Calculated properties

Cu$_{5}$La$_{3}$ [Cmcm]; DFT-r2SCAN; rigidity modulus: 15 GPa; Young's modulus: 41 GPa
MnTi$_{3}$B$_{4}$ [Pm], treated as non-magnetic; DFT-r2SCAN; rigidity modulus: 204 GPa; Young's modulus: 475 GPa
PtPdRh$_{2}$ [P4mm]; DFT-r2SCAN; rigidity modulus: 101 GPa; Young's modulus: 268 GPa; Poisson ratio (ν): 0.32; density ρ: 14.6 g/cm3; bulk modulus (K): 250 GPa; universal elastic anisotropy index: 0.22
Sn$_{2}$FeBa$_{3}$O$_{9}$ [P$\bar{3}$m1]; r2SCAN+U; rigidity modulus: 82.7 GPa; Young's modulus: 210 GPa; Poisson ratio (ν): 0.27; density ρ: 6.92 g/cm3; bulk modulus (K): 149 GPa; universal elastic anisotropy index: 0.30
Cu$_{6}$MgCa$_{2}$ [P$\bar{3}$m1]; DFT-r2SCAN; rigidity modulus: 10.6 GPa; Young's modulus: 30.2 GPa; Poisson ratio (ν): 0.42; density ρ: 5.22 g/cm3; bulk modulus (K): 64.3 GPa; universal elastic anisotropy index: 16
C$_{4}$H$_{6}$NiO$_{6}$ [P2$_{1}$/c]; r2SCAN+U+rVV10; rigidity modulus: 16.7 GPa; Young's modulus: 37.4 GPa; Poisson ratio (ν): 0.12; density ρ: 2.38 g/cm3; bulk modulus (K): 11.4 GPa; universal elastic anisotropy index: 5.7
AlGaRh$_{2}$Fe$_{2}$Ti$_{2}$ [P$\bar{4}$m2]; DFT-r2SCAN; rigidity modulus: 129 GPa; Young's modulus: 321 GPa; Poisson ratio (ν): 0.25; density ρ: 8.14 g/cm3; bulk modulus (K): 214 GPa; universal elastic anisotropy index: 0.00
LaTa2Fe9 [R-3m]; DFT-r2SCAN; rigidity modulus: 81.6 GPa; Young's modulus: 207 GPa; Poisson ratio (ν): 0.27; density ρ: 9.72 g/cm3; bulk modulus (K): 148 GPa; universal elastic anisotropy index: 0.08
Nb2O(PO4)2 [Cmce]; DFT-r2SCAN; rigidity modulus: 70.1 GPa; Young's modulus: 184 GPa; Poisson ratio (ν): 0.32; density ρ: 3.96 g/cm3; bulk modulus (K): 164 GPa; universal elastic anisotropy index: 0.93
RhMnYGe$_{2}$ [I$\bar{4}$m2]; DFT-r2SCAN; rigidity modulus: 65.1 GPa; Young's modulus: 165 GPa; Poisson ratio (ν): 0.27; density ρ: 7.43 g/cm3; bulk modulus (K): 121 GPa; universal elastic anisotropy index: 0.04
SnGa$_{3}$Pt$_{4}$Ca$_{2}$ [P$\bar{4}$m2]; DFT-r2SCAN; rigidity modulus: 30.0 GPa; Young's modulus: 82.8 GPa; Poisson ratio (ν): 0.38; density ρ: 10.2 g/cm3; bulk modulus (K): 113 GPa; universal elastic anisotropy index: 0.63
TmRh3B [Pm-3m, cubic]; DFT-r2SCAN; rigidity modulus: 97.9 GPa; Young's modulus: 253 GPa; Poisson ratio (ν): 0.29; density ρ: 11.4 g/cm3; bulk modulus (K): 202 GPa; universal elastic anisotropy index: 0.38
La2Zr3Si4 [P21/c]; DFT-r2SCAN; rigidity modulus: 63.5 GPa; Young's modulus: 158 GPa; Poisson ratio (ν): 0.24; density ρ: 5.63 g/cm3; bulk modulus (K): 102 GPa; universal elastic anisotropy index: 0.08
AgYO$_{2}$ [R$\bar{3}$m]; DFT-r2SCAN; rigidity modulus: 31 GPa; Young's modulus: 85 GPa
ScMnGa5 [P4/mmm]; DFT-r2SCAN; rigidity modulus: 47.0 GPa; Young's modulus: 118 GPa; Poisson ratio (ν): 0.26; density ρ: 6.34 g/cm3; bulk modulus (K): 80.7 GPa; universal elastic anisotropy index: 0.53
AlGaNi$_{2}$ [Fm$\bar{3}$m]; DFT-r2SCAN; rigidity modulus: 66 GPa; Young's modulus: 176 GPa
SnNi$_{3}$ [I4/mmm]; DFT-r2SCAN; rigidity modulus: 68 GPa; Young's modulus: 181 GPa
ZnTi$_{4}$C$_{2}$ [Cmcm]; DFT-r2SCAN; rigidity modulus: 112 GPa; Young's modulus: 278 GPa; Poisson ratio (ν): 0.23; density ρ: 5.15 g/cm3; bulk modulus (K): 174 GPa; universal elastic anisotropy index: 0.30
Ga$_{2}$NiSc [Cmcm]; DFT-r2SCAN; rigidity modulus: 69 GPa; Young's modulus: 174 GPa
TiTa15Fe32Al16 [Im-3m]; DFT-r2SCAN; rigidity modulus: 156 GPa; Young's modulus: 384 GPa
Gd$_{3}$B$_{2}$O$_{6}$F$_{3}$ [C2/c]; DFT-r2SCAN; rigidity modulus: 56.3 GPa; Young's modulus: 149 GPa; Poisson ratio (ν): 0.32; density ρ: 6.63 g/cm3; bulk modulus (K): 134 GPa; universal elastic anisotropy index: 0.17; vs observed: density 6.628 g/cm³ (single crystal, 293 K, X-ray density, single-crystal X-ray diffraction)
ZnRuFeTa [F$\bar{4}$3m]; DFT-r2SCAN; rigidity modulus: 80.3 GPa; Young's modulus: 212 GPa; Poisson ratio (ν): 0.32; density ρ: 11.9 g/cm3; bulk modulus (K): 193 GPa; universal elastic anisotropy index: 0.67
Al$_{4}$GaIr$_{5}$ [P4/mmm]; DFT-r2SCAN; rigidity modulus: 111 GPa; Young's modulus: 291 GPa; Poisson ratio (ν): 0.31; density ρ: 14 g/cm3; bulk modulus (K): 252 GPa; universal elastic anisotropy index: 0.18
Ca2RhPdZn [Imm2]; DFT-r2SCAN; rigidity modulus: 31.4 GPa; Young's modulus: 82.6 GPa; Poisson ratio (ν): 0.32; density ρ: 5.72 g/cm3; bulk modulus (K): 73.4 GPa; universal elastic anisotropy index: 0.52
GaNi$_{3}$Ca$_{2}$ [P6$_{3}$/mmc]; DFT-r2SCAN; rigidity modulus: 38.1 GPa; Young's modulus: 100 GPa; Poisson ratio (ν): 0.31; density ρ: 5.62 g/cm3; bulk modulus (K): 89.5 GPa; universal elastic anisotropy index: 0.41
LaAs$_{2}$P$_{3}$ [P2$_{1}$/m]; DFT-r2SCAN; rigidity modulus: 29.0 GPa; Young's modulus: 72.1 GPa; Poisson ratio (ν): 0.24; density ρ: 4.70 g/cm3; bulk modulus (K): 33.3 GPa; universal elastic anisotropy index: 3.2
Pd$_{4}$Fe$_{3}$ [I4/mmm]; DFT-r2SCAN; rigidity modulus: 67 GPa; Young's modulus: 179 GPa
MoZnN$_{2}$ [P6$_{3}$/mmc]; DFT-r2SCAN; rigidity modulus: 121 GPa; Young's modulus: 317 GPa; Poisson ratio (ν): 0.31; density ρ: 8.05 g/cm3; bulk modulus (K): 275 GPa; universal elastic anisotropy index: 1.3
MgBiTeO$_{6}$ [P$\bar{3}$1c]; DFT-r2SCAN; rigidity modulus: 77.9 GPa; Young's modulus: 197 GPa; Poisson ratio (ν): 0.26; density ρ: 6.83 g/cm3; bulk modulus (K): 138 GPa; universal elastic anisotropy index: 0.32
IrNi$_{9}$Fe$_{2}$ [P4/mmm]; DFT-r2SCAN; rigidity modulus: 98.8 GPa; Young's modulus: 258 GPa; Poisson ratio (ν): 0.31; density ρ: 10.3 g/cm3; bulk modulus (K): 221 GPa; universal elastic anisotropy index: 0.76
HfRuSi [Ima2]; DFT-r2SCAN; rigidity modulus: 121 GPa; Young's modulus: 305 GPa; Poisson ratio (ν): 0.26; density ρ: 11 g/cm3; bulk modulus (K): 215 GPa; universal elastic anisotropy index: 0.12
Ti2GeSi3 [Pmma]; DFT-r2SCAN; rigidity modulus: 105 GPa; Young's modulus: 248 GPa